DFT results

## B6 Cr1 Y2 (No. 55)
DFT (r2SCAN) results
remark: the magnetic order is undecided
total magnetic moment per formula unit: 0.00 μB

## RbVO3 (rubidium metavanadate) (No. 57)
DFT (r2SCAN) results
total magnetic moment per formula unit: 0.00 μB

## Nb2 O7 Tl4 (No. 164)
DFT (r2SCAN) results
total magnetic moment per formula unit: 0.00 μB

## Sc3NiSn2 (Pnma)
DFT (r2SCAN) results
total magnetic moment per formula unit: 0.69 μB

## Cl6 Na3 Sc1 (No. 14)
DFT (r2SCAN) results
total magnetic moment per formula unit: 0.00 μB

## Cd2 Cr1 O4 (No. 55)
DFT (r2SCAN) results
total magnetic moment per formula unit: 0.00 μB

## Hf1 N3 Sc2 (No. 139)
LAK results
total magnetic moment per formula unit: 0.00 μB

## Co1 Zr2 (No. 140)
rev-vdW-DF2 results
total magnetic moment per formula unit: 0.00 μB

## Sr6NiZn2 (I4/m)
DFT (r2SCAN) results
total magnetic moment per formula unit: 0.82 μB

## C1 Cu1 Mn3 (No. 221)
DFT (r2SCAN) results
total magnetic moment per formula unit: 0.00 μB

## Na5 Ni1 O4 (No. 61)
DFT (r2SCAN) results
total magnetic moment per formula unit: 0.00 μB

## Cu3Ge15O26 (Pm)
DFT (r2SCAN) results
total magnetic moment per formula unit: 0.00 μB

## Bi4 Co1 Mn1 (No. 10)
DFT (PBE) results
remark: another spin order may be lower
total magnetic moment per formula unit: 2.82 μB

## Ba1 H4 O4 Zn1 (No. 100)
r2SCAN+rVV10 results
total magnetic moment per formula unit: 0.00 μB

## Cl1 S1 Sc1 (No. 186)
DFT (PBE) results
total magnetic moment per formula unit: 0.00 μB

## LiBa2Sb (Fm-3m)
r2SCAN+rVV10 results
total magnetic moment per formula unit: 0.00 μB

## La2 Sn5 (No. 65)
DFT (r2SCAN) results
total magnetic moment per formula unit: 0.00 μB

## F4 Mn1 Zn1 (No. 18)
hybrid DFT (HSE06) results
remark: another spin order may be lower
total magnetic moment per formula unit: 5.00 μB

## Ba1 F4 Fe1 (No. 36)
PBE+U results
remark: in its own antiferromagnetic order
total magnetic moment per formula unit: 0.00 μB

## Ga8GeO14 (Pmc21)
DFT (r2SCAN) results
total magnetic moment per formula unit: 0.00 μB

## Al8 Co1 Fe3 N12 (No. 156)
DFT (r2SCAN) results
total magnetic moment per formula unit: 0.00 μB

## Al2 Li1 O8 V3 (No. 166)
DFT (r2SCAN) results
total magnetic moment per formula unit: 0.00 μB

## Nd2MnIr2 (C2/m)
DFT (PBEsol) results
remark: another spin order may be lower
total magnetic moment per formula unit: 6.60 μB

## cubic cobalt diselenide (No. 205)
HSE06+D3 results
remark: D3 may have made this false
total magnetic moment per formula unit: 1.00 μB